| Compound | Space group | Method | Result |
|---|---|---|---|
| Sc<sub>2</sub>MnAlBi | P6<sub>3</sub>/mmc | r²SCAN+rVV10 | conventional cell volume (10 atoms) 217.8 Å³; volume per atom 21.78 Å³ |
| B<sub>6</sub>N<sub>5</sub>Sb | P-62m | GFN1-xTB (tight binding) | volume of the conventional unit cell 122.5 Å³; number of atoms in the cell 12 |